Within HSE06, C on Si's site next to Ge on Si's site in diamond cubic Si (Fd-3m) (remark: shallow levels aren't counted) is found to have an only stable charge of 0 e.
Ni substituting for Ga (Ni_Ga) in monoclinic GaPoBr (P21/c) was studied in r2SCAN+rVV10 with HSE06 band edges (remark: further charges may be stable), where its zero phonon line (electron capture at charge 0) equals 1.48 eV, its relaxation energy (electron capture at charge 0) equals 0.42 eV, its mean phonon energy (electron capture at charge 0) equals 14 meV, its lower bound on the Huang Rhys factor (electron capture at charge 0) equals 29.9, its classical barrier to nonradiative capture (electron capture at charge 0) equals 0.67 eV and its emission peak if radiative (electron capture at charge 0) equals 1.06 eV.
rhombohedral ordered MnCoNiSn0.5Ge0.5 (R-3m) was studied in r2SCAN, where its largest atomic moment equals 3.54 μB, its magnetisation equals 1.21 T, its size of the spin polarisation at Fermi level equals 35 % and its lead of parallel spins over the best other order equals 10 meV per magnetic atom.
Hf3AlN (Cmcm) was studied in r2SCAN, where its compliances at 0 K (S11) equals 4.23 1/TPa, its compliances at 0 K (S22) equals 5.13 1/TPa, its compliances at 0 K (S33) equals 4.27 1/TPa, its compliances at 0 K (S12) equals -1.41 1/TPa, its compliances at 0 K (S13) equals -1.02 1/TPa and its compliances at 0 K (S23) equals -1.25 1/TPa.
monoclinic Sr3AsN (C2/m) was studied in r2SCAN+rVV10, where its distance to the next valence band equals 0.49 eV.
monoclinic zinc selenite (P21/c) (at a temperature of 300 K) was studied in r2SCAN, where its frequency below which heat is carried (50%) equals 41 cm-1 and its frequency below which heat is carried (90%) equals 141 cm-1.
cubic Cu3CdO4 (Pm-3n) was studied in r2SCAN+U, where its magnetic moment equals 0.0 μB per atom.
Within r2SCAN+D3(BJ), rhombohedral NbS2H (R3m) is found to have a lattice constant a of 3.324 Å, a lattice constant c of 18.78 Å, a density of 4.382 g/cm³, a mean distance to the nearest neighbour of 2.218 Å and a mean distance from S to its 6 nearest neighbours of 2.519 Å.
Within HSE12, orthorhombic ordered Na0.8Li0.2I (100) (Immm) (4.4 Å thin film) is found to have a computed smallest direct gap of 4.822 eV.
Within r2SCAN+rVV10, cubic Ag3VTe4 (P-43m) is found to have an electron density of states mass of 9.2 m_e, an effective density of conduction states at 300 K of 7e+20 per cm³, a distance to the next conduction band of 0.00 eV, a hole mass of 0.56 m_e, a hole density of states mass of 1.4 m_e and an effective density of valence states at 300 K of 4.3e+19 per cm³.
rhombohedral YC3O6H3 (R3m) was studied in r2SCAN, where its lattice constant a equals 10.36 Å and its lattice constant c equals 3.962 Å.
tetragonal Mn5Sn7 (100) (I4mm) (Mn3Sn3-terminated, with 2 Sn beneath) was studied in r2SCAN, where its work function equals 4.3 eV.
Te (R-3) was studied in r2SCAN+rVV10, where its vibrational free energy (50 K) equals 14 meV/atom, its vibrational free energy (100 K) equals 5 meV/atom, its vibrational free energy (200 K) equals -29 meV/atom, its vibrational free energy (298 K) equals -75 meV/atom, its vibrational free energy (600 K) equals -260 meV/atom and its vibrational free energy (1000 K) equals -565 meV/atom.
Within HSE06, monoclinic FeSbO2F2 (C2/c) is found to have a computed band gap of 2.3 eV.
Within r2SCAN, hexagonal SrMgGe (P-62m) is found to have a colour CIELAB (L*) of 80, a colour CIELAB (a*) of 1, a colour CIELAB (b*) of 4 and a colour CIELAB (C*) of 4.
Within r2SCAN, orthorhombic LaY2Pt4 (Immm) is found to have a volume of 23 Å³ per atom.
Within r2SCAN+rVV10, trigonal KMgIrCl6 (P-31c) is found to have a vibrational free energy (50 K) of 34 meV/atom, a vibrational free energy (100 K) of 30 meV/atom, a vibrational free energy (200 K) of 11 meV/atom, a vibrational free energy (298 K) of -18 meV/atom, a vibrational free energy (600 K) of -150 meV/atom and a vibrational free energy (1000 K) of -384 meV/atom.
Within r2SCAN, cubic Sr4Sb6O19 (I23) is found to have a quadrupole coupling size (Sb) of 28.4 MHz and a highest NQR line (Sb) of 8.51 MHz.
NbVB6 (Cm) was studied in MACE-MPA-0 (machine-learned potential), where its shear modulus (Hill average) equals 182.8 GPa, its Young's modulus (Hill average) equals 448.0 GPa, its Poisson's ratio (Hill average) equals 0.225, its longitudinal speed of sound in a polycrystal equals 10.10 km/s, its transverse speed of sound in a polycrystal equals 6.016 km/s and its elastic Debye temperature equals 968.7 K.
monoclinic RuRh5B4 (C2/m) was studied in r2SCAN, where its permittivity at 633 nm (ε1) equals -5.4 and its permittivity at 633 nm (ε2) equals 18.
Cu2BeSnTe4 (I-4) (at 300 K) was studied in r2SCAN+rVV10, where its lattice thermal conductivity within one 100 nm grain (a) equals 4.6 W/(m K), its lattice thermal conductivity within one 100 nm grain (b) equals 4.6 W/(m K) and its lattice thermal conductivity within one 100 nm grain (c) equals 3.4 W/(m K).
orthorhombic HgZn(AsO4)(OH) (Pnma) was studied in r2SCAN, where its quadrupole coupling size (H) equals 0.259 MHz, its highest NQR line (H) equals 0.196 MHz, its field gradient Vzz (As) equals 4.37 ×10²¹ V/m², its field gradient's asymmetry (As) equals 0.36, its quadrupole coupling size (As) equals 32.9 MHz and its highest NQR line (As) equals 16.8 MHz.
N substituting for Se (N_Se) in triclinic YPSe3S (P-1) (crystallographic site 2i, (x, y, z) = (0.12, 0.53, 0.77)) was studied in r2SCAN+rVV10 with HSE06 band edges, where its zero phonon line (electron capture at charge 0) equals 1.35 eV, its relaxation energy (electron capture at charge 0) equals 0.48 eV, its mean phonon energy (electron capture at charge 0) equals 33 meV, its lower bound on the Huang Rhys factor (electron capture at charge 0) equals 14.4, its classical barrier to nonradiative capture (electron capture at charge 0) equals 0.39 eV and its emission peak if radiative (electron capture at charge 0) equals 0.87 eV.
Within r2SCAN+rVV10, tetragonal La4AsS3 (I4/mmm) is found to have a nearest neighbours (La–S) of 2.95 Å and a nearest neighbours (La–As) of 2.98 Å.